First-principles data

Q: What does PBEsol give for Zr<sub>2</sub>CuSb<sub>3</sub> [P-4m2]?
A: The frequency of the lowest Γ-point optical mode (negative values denote imaginary frequencies) is 69.17 1/cm, the mean coefficient of linear thermal expansion at T = 300 K is 10.90 10⁻⁶/K, the average Grüneisen parameter at 300 K is 1.790, the heat capacity at constant pressure (300 K) is 148.98 J/(mol K) and the standard entropy at 298.15 K is 229.26 J/(mol K).

Q: What does PBEsol give for BiY<sub>2</sub>SbO<sub>8</sub> [Cmmm]?
A: The frequency of the lowest Γ-point optical mode (negative values denote imaginary frequencies) is 70.80 1/cm, the mean coefficient of linear thermal expansion at T = 300 K is 3.449 10⁻⁶/K, the average Grüneisen parameter at 300 K is 0.659, the heat capacity at constant pressure (300 K) is 237.6 J/(mol K) and the standard entropy at 298.15 K is 249.8 J/(mol K).

Q: What does PET-OMAD-S (machine-learned potential) give for TlCaN [P4/nmm]?
A: The frequency of the lowest Γ-point optical mode (negative values denote imaginary frequencies) is 80.60 1/cm, the mean coefficient of linear thermal expansion at T = 300 K is 14.67 10⁻⁶/K, the average Grüneisen parameter at 300 K is 1.476, the heat capacity at constant pressure (300 K) is 68.70 J/(mol K) and the standard entropy at 298.15 K is 98.97 J/(mol K).

Task: estimate the PET-OMAD-S (machine-learned potential) result for B33 NiZr [Cmcm].
Answer: frequency of the lowest Γ-point optical mode (negative values denote imaginary frequencies) 123.0 1/cm, mean coefficient of linear thermal expansion at T = 300 K 9.885 10⁻⁶/K, average Grüneisen parameter at 300 K 1.598, heat capacity at constant pressure (300 K) 48.16 J/(mol K) and standard entropy at 298.15 K 68.34 J/(mol K)

Task: estimate the PBEsol result for CaSrCs<sub>2</sub>H<sub>6</sub> [Fm-3m].
Answer: frequency of the lowest Γ-point optical mode (negative values denote imaginary frequencies) 55.75 1/cm, mean high-frequency relative permittivity 3.556, mean coefficient of linear thermal expansion at T = 300 K 16.76 10⁻⁶/K, average Grüneisen parameter at 300 K 0.819, heat capacity at constant pressure (300 K) 176.3 J/(mol K) and standard entropy at 298.15 K 245.1 J/(mol K)

Q: What does r²SCAN give for Al<sub>2</sub>GaIn<sub>3</sub>Sb<sub>6</sub> [Pmm2]?
A: The frequency of the lowest Γ-point optical mode (negative values denote imaginary frequencies) is 36.37 1/cm, the mean coefficient of linear thermal expansion at T = 300 K is 5.160 10⁻⁶/K, the average Grüneisen parameter at 300 K is 0.624, the heat capacity at constant pressure (300 K) is 284.6 J/(mol K) and the standard entropy at 298.15 K is 470.4 J/(mol K).

Task: estimate the r²SCAN result for AlSc<sub>5</sub>N<sub>6</sub> [P-3m1].
Answer: frequency of the lowest Γ-point optical mode (negative values denote imaginary frequencies) 111.2 1/cm, mean coefficient of linear thermal expansion at T = 300 K 7.925 10⁻⁶/K, average Grüneisen parameter at 300 K 1.850, heat capacity at constant pressure (300 K) 225.6 J/(mol K) and standard entropy at 298.15 K 185.4 J/(mol K)

Task: estimate the PBEsol result for Hf3In [Pm-3n].
Answer: frequency of the lowest Γ-point optical mode (negative values denote imaginary frequencies) 76.94 1/cm, mean coefficient of linear thermal expansion at T = 300 K 9.275 10⁻⁶/K, average Grüneisen parameter at 300 K 1.637, heat capacity at constant pressure (300 K) 100.88 J/(mol K) and standard entropy at 298.15 K 170.16 J/(mol K)